Simulation summary

monoclinic Ba2La2O5 in #14 by HSE06 => formation energy -3.08 eV per atom
Cd3Be2S3Te2 in I-4m2 by r²SCAN => lowest optical phonon at the zone centre (negative if imaginary) 36.21 cm⁻¹